{"formula": "Co3W", "sg": "P-6m2", "xc": "r2SCAN", "states at the Fermi level per eV per atom of its element (W 5d)": 0.62, "states at the Fermi level per eV per atom of its element (Co 3d)": 0.87}
{"formula": "LiTa2Ru3", "sg": "P4/mmm", "xc": "r2SCAN", "states at Fermi level with spin-orbit coupling [per eV per atom]": 0.27, "cohesive energy with spin-orbit coupling [eV/atom]": 6.18}
{"formula": "MgIn2S4", "sg": "I-42m", "case": "at 600 K", "xc": "r2SCAN+rVV10", "lattice thermal conductivity within one 100 nm grain (a) [W/(m K)]": 2.8, "lattice thermal conductivity within one 100 nm grain (b) [W/(m K)]": 2.8, "lattice thermal conductivity within one 100 nm grain (c) [W/(m K)]": 1.7}
{"formula": "GaInZn4Au2La2", "sg": "C222", "xc": "SevenNet-0 (machine-learned potential)", "shear modulus (Hill average) [GPa]": 14.18, "Young's modulus (Hill average) [GPa]": 40.10, "highest zone-centre vibration of the computed cell [cm⁻¹]": 197.6, "Poisson's ratio (Hill average)": 0.414, "longitudinal speed of sound in a polycrystal [km/s]": 3.305, "transverse speed of sound in a polycrystal [km/s]": 1.267}
{"formula": "Th3PS2", "sg": "Immm", "xc": "r2SCAN", "density [g/cm³]": 9.10, "energy above competing phases [meV/atom]": 1, "cohesive energy [eV/atom]": 6.48, "states at Fermi level [per eV per atom]": 0.59}
{"formula": "Y4Sc3", "sg": "I4/mmm", "case": "(101) surface, 3.4 Å film", "xc": "PBEsol", "work function [eV]": 3.07}
{"formula": "Fm-3m SrCl2 (110)/C2/c PrNbO4 (110)", "xc": "r2SCAN+rVV10", "work of separation [J/m²]": 0.98, "shortest distance across [Å]": 2.38, "interface dipole [eV]": 1.17}
{"formula": "Al2Na3As3", "sg": "Cmcm", "xc": "r2SCAN + SOC", "valence spin splitting [meV]": 0.00, "valence spin splitting coefficient α [eV Å]": 0.00, "conduction spin splitting [meV]": 0.00, "conduction spin splitting coefficient α [eV Å]": 0.00}
{"formula": "ZnH2C4O4", "sg": "C2/c", "case": "holes", "xc": "r2SCAN + SOC", "remark": "The holes are so heavy that they may hop rather than move in bands, which the calculation assumes", "Seebeck coefficient at 600 K (doping 1e+18 per cm³) [μV/K]": 850, "Seebeck coefficient at 600 K (doping 1e+19 per cm³) [μV/K]": 651, "Seebeck coefficient at 600 K (doping 1e+20 per cm³) [μV/K]": 453, "Seebeck coefficient at 600 K (doping 1e+21 per cm³) [μV/K]": 255}
{"formula": "Cu2CaGeS4", "sg": "I-42m", "xc": "r2SCAN", "electron density of states mass [m_e]": 0.84, "effective density of conduction states at 300 K [per cm³]": 1.9e+19, "distance to the next conduction band [eV]": 0.54, "hole mass [m_e]": 1.0, "hole density of states mass [m_e]": 1.7, "effective density of valence states at 300 K [per cm³]": 5.4e+19}
{"formula": "Sn5Se7", "sg": "C2/m", "xc": "r2SCAN", "lowest optical phonon at the zone centre (negative if imaginary) [cm⁻¹]": -40.94}
{"formula": "PaAcS4", "sg": "P4/mmm", "case": "300 K", "xc": "r2SCAN+rVV10", "lattice thermal conductivity (a) [W/(m K)]": 5.4, "lattice thermal conductivity (b) [W/(m K)]": 5.4, "lattice thermal conductivity (c) [W/(m K)]": 3.5}
{"formula": "KSbTe2", "sg": "P4mm", "xc": "PBEsol", "lowest optical phonon at the zone centre (negative if imaginary) [cm⁻¹]": -73.85}
{"formula": "NpCa2Cs2S6", "sg": "C2/m", "xc": "r2SCAN+rVV10", "band centre from the valence band top (filled shells, S 3p) [eV]": -1.29}
{"formula": "fcc Pt", "xc": "WC", "density of states within about 0.2 eV of the Fermi level [states/eV per atom]": 1.832, "mean Fermi velocity [10⁵ m/s]": 4.219, "Drude plasma energy (mean over directions) [eV]": 8.754, "resistivity times mean free path, ρλ (mean over directions) [10⁻¹⁶ Ω m²]": 3.486, "lab value": "plasma energy = 5.1 eV"}
{"formula": "InAs0.5P0.5/InP on InP(110)", "xc": "HSE06 + SOC", "electron barrier from the first layer into the second [eV]": 0.181, "hole barrier from the first layer into the second [eV]": 0.343, "calculated first layer's gap [eV]": 0.860, "calculated second layer's gap [eV]": 1.384}
{"formula": "PbZrxTi1−xO3 (x = 0.75)–SrZrxHf1−xO3 (x = 0.25) heterointerface on SrZr0.25Hf0.75O3(001)", "xc": "a dielectric-dependent hybrid + SOC", "hole barrier from the first layer into the second [eV]": 1.274, "calculated first layer's gap [eV]": 3.226, "calculated second layer's gap [eV]": 6.275}
{"formula": "KAlB4H16", "sg": "Fddd", "xc": "r2SCAN", "gap slope with pressure [meV/GPa]": -191, "calculated gap slope with log volume [eV]": 1.89, "calculated least direct gap slope with log volume [eV]": 1.64, "hydrostatic bulk modulus [GPa]": 9.9}
{"formula": "PdNaKSe2", "sg": "Cmc21", "xc": "PBEsol", "volume [Å³ per atom]": 24.6}
{"formula": "Y6SbP4", "sg": "Cmcm", "xc": "r2SCAN", "width of the hyperbolic range of photon energy [eV]": 0.00, "chroma C*": 7, "lightness L*": 64, "redness a*": -3, "yellowness b*": -6, "least plasma energy over polarisations [eV]": 1.30}
{"formula": "Rh5BaP3", "sg": "Cmcm", "xc": "r2SCAN", "mean Bader charge (Ba) [e]": 1.31, "mean Bader charge (Rh) [e]": -0.14, "mean Bader charge (P) [e]": -0.21}
{"formula": "Sr2ZrMoO6", "sg": "P21/c", "xc": "r2SCAN+U", "bulk modulus [GPa]": 167}
{"formula": "C16H4F6P2Se2", "sg": "P-1", "case": "under 1.5 GPa pressure", "xc": "LDA", "hole mass (harmonic mean over directions) [m_e]": 2.004}
{"formula": "Ag5Sc", "sg": "C2/m", "case": "(010)-plane biaxial strain: +1%", "xc": "HSE06", "density of states within about 0.2 eV of the Fermi level [states/eV per atom]": 0.399, "energy relative to the unstrained cell [meV/atom]": 0.637, "mean in-plane stress, positive in tension [GPa]": 0.520}